First-principles data

Calculations on ScTiSi (P4/nmm) with PET-OMAD-S (machine-learned potential) yield a volume of the unit cell (Z = 2) of 105.5 Å³.

Calculations on In2GaBN4 (P3m1, No. 156) with GGA-PBEsol yield a volume of the conventional unit cell (16 atoms) of 192.2 Å³ and a volume per atom of 12.01 Å³.

Calculations on Ga (Cmmm) with r2SCAN meta-GGA yield a cell volume (10 atoms) of 179.7 Å³ and a volume per atom of 17.97 Å³.

Calculations on CuAu-I ordered In0.5Ga0.5As with PET-OMat-S+D3(BJ) (machine-learned potential) yield a conventional cell volume of 102.8 Å³ and a number of atoms in the cell of 4.

Calculations on TiMo3N2 (Imm2) with GGA-PBEsol yield a unit cell volume of 140.1 Å³ and a number of atoms in the cell of 12.

With GGA-PBE, we obtain for In2TeS2 (Imm2, No. 44) a volume of the conventional unit cell (10 atoms) of 310.0 Å³ and a volume per atom of 31.00 Å³.

Calculations on Te2S3 (P3221, No. 154) with r2SCAN+rVV10 yield a conventional cell volume of 414.3 Å³, a number of atoms in the cell of 15 and a volume per atom of 27.62 Å³.

With r2SCAN meta-GGA, we obtain for NaGaSiO4 (P63) a unit cell volume of 543.1 Å³, a number of formula units Z of 6 and a volume per atom of 12.93 Å³.